Simulation summary

With r²SCAN+D3(BJ), we obtain for orthorhombic ZnBeSe2 in Pmc21 an enthalpy of formation of -0.86 eV per atom.